{"compound": "CGeSi3Sn5", "space_group": "Cm, No. 8", "system": "(001) biaxial strain, ε_∥ = -4.5%, ε_⊥ = 0", "method": "LDA", "DOS within ~0.2 eV of E_F [states/eV per atom]": 0.063, "energy relative to the unstrained structure [meV per atom]": 55.97, "mean in-plane stress σ_∥ (positive = tensile) [GPa]": -9.228}
{"compound": "Cu2FeGeS4", "space_group": "I-42m, No. 121", "method": "r²SCAN", "VB1–VB2 splitting in the spin channel of the VBM [eV]": 0.02}
{"compound": "Ag2Cs2S4Sn", "space_group": "P4_2/mcm, No. 132", "method": "r2SCAN+rVV10", "energy above hull (E_hull) [meV per atom]": 57, "atomization energy per atom [eV atom⁻¹]": 3.40, "density ρ [g/cm^3]": 4.60, "formation energy E_f calculated with spin–orbit coupling (SOC) [eV atom⁻¹]": -0.772, "experiment": "Ag2Cs2S4Sn (orthorhombic): density = 4.796 g/cm³ (calculated from X-ray cell)"}
{"compound": "Fr2O3Pu", "space_group": "Cmc2_1, No. 36", "method": "r2SCAN+U", "per-atom electron population of the occupied Pu(6d) states": 1.7, "occupied Pu 6d band centre relative to the VBM [eV]": -2.73, "per-atom electron population of the occupied Pu(5f) states": 4.7, "occupied Pu 5f band centre relative to the VBM [eV]": -1.33, "per-atom electron population of the occupied O(2p) states": 4.9, "occupied O 2p band centre relative to the VBM [eV]": -2.06}
{"compound": "CrCuO6Ta", "space_group": "P4_2nm, No. 102", "method": "r2SCAN+U", "average Bader charge of Cu [e]": 1.47, "average Bader charge of Cr [e]": 2.14, "average Bader charge of Ta [e]": 3.04, "average Bader charge of O [e]": -1.11}
{"compound": "Bi2Na3ScTe6", "space_group": "C2/m, No. 12", "method": "r2SCAN+rVV10", "nearest-neighbour Sc–Te distance [Å]": 2.96, "nearest-neighbour Bi–Te distance [Å]": 3.12, "nearest-neighbour Na–Te distance [Å]": 3.18}
{"compound": "C2Nb4SbZn", "space_group": "P-6m2, No. 187", "method": "r²SCAN", "imaginary part of the interband dielectric function at 3 eV": 19, "imaginary part of the interband dielectric function at 5 eV": 12}
{"compound": "Ruddlesden-Popper Ba2O4Zr", "space_group": "I4/mmm, No. 139", "method": "HSE06", "calculated energy band gap [eV]": 4.61}
{"compound": "Li6MoN4", "space_group": "P4_2/nmc, No. 137", "method": "r²SCAN", "remark": "without LO-TO splitting", "ω_max(Γ) [cm-1]": 885}
{"compound": "amorphous Ge34As29Se37", "method": "r2SCAN+rVV10", "remark": "a learned potential made the glass", "density ρ [g/cm^3]": 4.704, "Young's modulus of elasticity [GPa]": 30.735, "average CN": 2.980, "mean bond length ⟨d⟩ [Å]": 2.452, "formation energy relative to the pure elements [eV atom⁻¹]": -0.052}
{"compound": "Na2Ni2S4Zr", "space_group": "P-1, No. 2", "method": "r²SCAN", "per-atom electron population of the occupied Ni(3d) states": 8.7, "occupied Ni 3d band centre relative to the VBM [eV]": -2.14, "per-atom electron population of the occupied Zr(4d) states": 2.8, "per-atom electron population of the occupied S(3p) states": 4.9, "occupied S 3p band centre relative to the VBM [eV]": -4.10}
{"compound": "Ca2MnFeO5", "space_group": "Pnma", "system": "at 300 K", "method": "r2SCAN+U", "κ_L [W/(m·K)]": 4.3, "lattice thermal conductivity without isotope scattering [W/(m·K)]": 4.3, "κ_lat (grain size 100 nm) [W/(m·K)]": 3.3, "thermal diffusivity due to phonons [mm²/s]": 1.6, "volumetric heat capacity at constant volume [MJ/(m³ K)]": 2.68, "mode-heat-capacity-weighted average anharmonic linewidth as a percentage of frequency": 2.6}